According to r2SCAN+rVV10, the interface between Ru(0001) and TiO$_2$(101) (anatase type) (remark: this method failed a lab check: a work of adhesion's change between two substrates) has a work of separation of 1.38 J m⁻², a W$_{ad}$ (capped at 2γ_metal) of 1.38 J m⁻² and a contact angle θ of 125 deg.

According to r²SCAN, Pd5AlSn (P4/mmm) has a N(E$_F$) of 0.30 per eV per atom.